DFT results

Crystal; Space group; Method; Result
L10 NiPt; -; MEAM (force field); "volume of the unit cell (2 atoms) 25.99 Å³; volume per atom 12.99 Å³"
monoclinic Ba1 Bi1 Cu1 S3; P2_1/m, #11; DFT-r2SCAN; unit cell volume (12 atoms) 304.0 Å³
rhombohedral Nb5 P6 Ta1; R3, #146; DFT-PBEsol; "unit cell volume (hexagonal axes) 676.0 Å³; number of atoms in the cell 36"
monoclinic Fe1 Rh2 Se4; C2/m, #12; DFT-r2SCAN; "conventional cell volume 267.4 Å³; number of formula units Z 2"
RbCl; Pm-3m; DFT-PBEsol; conventional cell volume (Z = 1) 58.76 Å³
orthorhombic Ba2 Pd1 Si3; Fmmm, #69; DFT-r2SCAN; "unit-cell volume 1234 Å³; number of atoms in the cell 48; volume per atom 25.70 Å³"
cubic N4 Th1 Zr2; Fd-3m, #227; r²SCANh; unit cell volume (Z = 8) 838.3 Å³
monoclinic Ni2 Pt4 Ti5 Zr1; Pm, #6; DFT-PBEsol; "volume of the unit cell 184.7 Å³; number of atoms in the cell 12; volume per atom 15.39 Å³"
TaNbCN; P-6; DFT-PBEsol; "conventional cell volume (Z = 3) 139.2 Å³; volume per atom 11.60 Å³"
triclinic Cr1 Cu1 Ni2 O6; P-1, #2; r²SCAN+U; "volume of the conventional unit cell 422.8 Å³; number of formula units Z 4; volume per atom 10.57 Å³"
rhombohedral scandium oxychloride (ScOCl); R-3m, #166; vdW-DF3-opt2; "unit cell volume (hexagonal axes) 291.2 Å³; number of atoms in the cell 18"
trigonal ordered In0.75Ga0.25Se; P3m1, #156; PBE+D3(BJ); "volume of the conventional unit cell 225.7 Å³; number of atoms in the cell 8"
orthorhombic Fe1 Mo1 Ti1; Imma, #74; PET-OMat-S (machine-learned potential); "unit cell volume (12 atoms) 175.5 Å³; volume per atom 14.63 Å³"
tetragonal C1 Pd1 Sc3; I4/mcm, #140; DFT-PBEsol; "volume of the conventional unit cell 341.8 Å³; number of atoms in the cell 20"
monoclinic Cd3 O8 Sc2 Si1; Cm, #8; DFT-PBE; "volume of the conventional unit cell 369.7 Å³; number of atoms in the cell 28; volume per atom 13.20 Å³"
cubic Hg1 Mg2 Sn1; Fm-3m, #225; vdW-DF2; volume of the unit cell (16 atoms) 403.5 Å³
YCdGaGe; P-3m1; DFT-r2SCAN; "cell volume V 178.3 Å³; number of formula units Z 2"
tetragonal Al1 Ba1 F7 Zn1; I4mm, #107; r²SCAN+rVV10; cell volume V (20 atoms) 238.0 Å³
hexagonal lanthanum oxysulfide; -; DFT-r2SCAN; "volume of the unit cell 99.01 Å³; number of formula units Z 1; volume per atom 19.80 Å³"
tetragonal N2 Pt1 Y2; I4/mmm, #139; DFT-r2SCAN; "volume of the unit cell 150.2 Å³; number of atoms in the cell 10; volume per atom 15.02 Å³"
RhAl3; P63/mmc; DFT-r2SCAN; "unit-cell volume 121.2 Å³; number of formula units Z 2"
Y4SbTe3; Pm-3m; r²SCAN+rVV10; "unit cell volume 232.2 Å³; number of atoms in the cell 8"
tetragonal ordered Hf0.25Zr0.75O2; P-4m2, #115; CHGNet 0.3.0 (machine-learned potential); unit cell volume (12 atoms) 139.5 Å³
tetragonal Al2 Mo1 Nb1; P4mm, #99; SevenNet-l3i5 (machine-learned potential); "volume of the conventional unit cell (4 atoms) 64.31 Å³; volume per atom 16.08 Å³"
triclinic Se1 Te5; P1, #1; DFT (LDA); "cell volume (6 atoms) 177.6 Å³; volume per atom 29.60 Å³"
hexagonal Er2 Ga1 Ge11 V12; P-6m2, #187; DFT-PBE; cell volume (Z = 1) 404.8 Å³
orthorhombic Sb1 Sc1 Se1 Te2; Imm2, #44; DFT-r2SCAN; "unit-cell volume 579.8 Å³; number of formula units Z 4; volume per atom 28.99 Å³"
NaPS3; C2/m; DFT-PBE; volume of the unit cell (20 atoms) 503.7 Å³
rhombohedral Al1 Se3 Y1; R3m, #160; HSE06+D3; "volume of the conventional unit cell (hexagonal axes) 371.4 Å³; number of atoms in the cell 15"
cubic Cd3 Mg1 S4; P-43m, #215; TM; "unit cell volume 195.4 Å³; number of formula units Z 1; volume per atom 24.42 Å³"
rhombohedral Cd2 Mg2 Se7 Zn3; R3m, #160; DFT-PBE; cell volume (hexagonal axes, Z = 3) 1105 Å³
orthorhombic La3 Nb1 O7; Cmcm, #63; DFT-HSE06; "unit cell volume (Z = 4) 653.8 Å³; volume per atom 14.86 Å³"